Q: What does MACE-MPA-0+D3(BJ) (machine-learned potential) give for GaScO3 in Cm?
A: The unit cell volume (20 atoms) is 237.3 Å³.

Task: estimate the DFT-r2SCAN result for InGaBi2 in P-4m2.
Answer: unit cell volume 141.1 Å³, number of atoms in the cell 4 and volume per atom 35.26 Å³

Task: estimate the DFT-PBEsol result for NaWO3 in Pm-3m.
Answer: unit cell volume (5 atoms) 58.20 Å³

Q: What does DFT-PBEsol give for ZrSi3C4 in P3m1?
A: The unit cell volume (8 atoms) is 93.64 Å³.

Task: estimate the r²SCAN+D4 result for HgBr4 in I4/m.
Answer: unit cell volume (Z = 2) 308.3 Å³

Task: estimate the DFT-PBE result for PbTiO3 in Amm2.
Answer: unit cell volume 130.6 Å³ and number of atoms in the cell 10

Q: What does DFT-PBEsol give for CrNi6Sb in P4/mmm?
A: The unit cell volume is 92.58 Å³ and the number of formula units Z is 1.

Q: What does r²SCAN+rVV10 give for C13H9NO3 in P-1?
A: The unit cell volume (Z = 2) is 499.2 Å³.

Q: What does rev-vdW-DF2 give for CdHg5Te6 in P1?
A: The unit cell volume is 384.2 Å³, the number of atoms in the cell is 12 and the volume per atom is 32.02 Å³.

Q: What does rSCAN give for CaCu2In in Fm-3m?
A: The unit cell volume is 293.4 Å³, the number of formula units Z is 4 and the volume per atom is 18.34 Å³.

Task: estimate the DFT-r2SCAN result for CuAuBe4 in F-43m.
Answer: unit cell volume 235.4 Å³, number of atoms in the cell 24 and volume per atom 9.810 Å³

Q: What does DFT-PBE give for Ag2YBiS4 in R-3m?
A: The unit cell volume (hexagonal axes, 24 atoms) is 529.2 Å³.

Q: What does DFT-HSE06 give for Sr2Ti3O8 in Cmmm?
A: The unit cell volume (Z = 2) is 300.6 Å³.

Q: What does DFT-r2SCAN give for Hf5Sn3 in P6_3/mcm?
A: The unit cell volume (16 atoms) is 348.3 Å³.

Q: What does DFT-r2SCAN give for GeTa2Te4 in Cmce?
A: The unit cell volume is 791.8 Å³ and the number of formula units Z is 4.

Task: estimate the DFT-r2SCAN result for Ni7SnSb2 in I4/mmm.
Answer: unit cell volume 288.0 Å³, number of atoms in the cell 20 and volume per atom 14.40 Å³

Task: estimate the DFT-r2SCAN result for GaVO4 in I4_1/amd.
Answer: unit cell volume 277.5 Å³ and number of atoms in the cell 24

Task: estimate the bond-order (force field) result for hexagonal CdSe.
Answer: unit cell volume 110.5 Å³, number of atoms in the cell 4 and volume per atom 27.62 Å³

Task: estimate the DFT-PBEsol result for Hf8Ni3Ge in P422.
Answer: unit cell volume (12 atoms) 212.1 Å³ and volume per atom 17.67 Å³

Task: estimate the DFT-r2SCAN result for Ti4PtAl7 in Pmmm.
Answer: unit cell volume (Z = 1) 186.5 Å³ and volume per atom 15.54 Å³

Task: estimate the r²SCANh result for CaVO2 in R-3m.
Answer: unit cell volume (hexagonal axes) 137.9 Å³ and number of atoms in the cell 12

Q: What does DFT-r2SCAN give for Ca3Co4Ge4 in I-43m?
A: The unit cell volume (22 atoms) is 384.8 Å³ and the volume per atom is 17.49 Å³.

Q: What does DFT-r2SCAN give for Cd2HgZnTe2SeS in Pmm2?
A: The unit cell volume is 234.7 Å³ and the number of atoms in the cell is 8.

Task: estimate the DFT-HSE06 result for Ag2SnS2Te in Cmc21.
Answer: unit cell volume 660.7 Å³, number of atoms in the cell 24 and volume per atom 27.53 Å³